Calculated properties

ordered Cd$_{0.25}$Zn$_{0.75}$Se in #38, Cr on the Zn site, 4e position (0.5, 0.25, 0.25), grown under conditions most conducive to this defect by r2SCAN+rVV10 with HSE06 band edges → formation energy in the +2 charge state with the Fermi level at the valence band maximum 0.31 eV, formation energy in the +1 charge state with the Fermi level at the valence band maximum 0.15 eV, formation energy in the 0 charge state with the Fermi level at the valence band maximum 0.80 eV, formation energy in the -1 charge state with the Fermi level at the valence band maximum 2.72 eV
antiperovskite Ca$_3$SnO in #221, Ni on the Ca site, at the chemical potential limit most favorable to the defect by r2SCAN with HSE06 band edges (remark: further charges may be stable) → formation energy in the -1 charge state with the Fermi level at the valence band maximum 2.10 eV, formation energy in the -2 charge state with the Fermi level at the valence band maximum 2.12 eV
Hf$_3$SiO$_8$ in #121, vacancy on the O sublattice, Wyckoff position 8i (0.2, 0.2, 0.42), at the chemical potential limit that most favours the defect by r2SCAN with HSE06 band edges → formation energy in the +2 charge state with the Fermi level at the valence band maximum -6.26 eV, formation energy in the +1 charge state with the Fermi level at the valence band maximum -1.68 eV, formation energy in the 0 charge state with the Fermi level at the valence band maximum 1.62 eV, formation energy in the -1 charge state with the Fermi level at the valence band maximum 7.15 eV, formation energy in the -2 charge state with the Fermi level at the valence band maximum 12.96 eV
ordered ZnTe$_{0.5}$Se$_{0.5}$ in #156, vacancy on the Te sublattice, at the chemical potential limit most favorable to the defect by r2SCAN+rVV10 with HSE06 band edges (remark: further charges may be stable) → formation energy in the +2 charge state with the Fermi level at the valence band maximum 0.87 eV, formation energy in the 0 charge state with the Fermi level at the valence band maximum 1.68 eV, formation energy in the -1 charge state with the Fermi level at the valence band maximum 3.44 eV, formation energy in the -2 charge state with the Fermi level at the valence band maximum 4.72 eV
ScAlCO in #186, Mg on the Sc site, at the chemical potential limit most favorable to the defect by r2SCAN with HSE06 band edges → formation energy in the 0 charge state with the Fermi level at the valence band maximum 1.87 eV, formation energy in the -1 charge state with the Fermi level at the valence band maximum 1.93 eV
CsTmZnTe3 in Cmcm, Tm on Zn's site, in the growth that favours it most by r2SCAN+rVV10 with HSE06 band edges (remark: further charges may be stable) → formation energy in the +1 charge state with the Fermi level at the valence band maximum 0.18 eV, formation energy in the -1 charge state with the Fermi level at the valence band maximum 4.06 eV
Cu$_2$O$_3$ in #43, N on the O site, 16b site (0.02, 0.33, 0.12), in equilibrium with the compound's decomposition products by r2SCAN with HSE06 band edges → formation energy in the +2 charge state with the Fermi level at the valence band maximum 2.56 eV, formation energy in the +1 charge state with the Fermi level at the valence band maximum 2.40 eV, formation energy in the 0 charge state with the Fermi level at the valence band maximum 3.31 eV
zinc-blende BeS in #216, Mg on the Be site, at the chemical potential limit most favorable to the defect by r2SCAN with HSE06 band edges → formation energy in the 0 charge state with the Fermi level at the valence band maximum 0.98 eV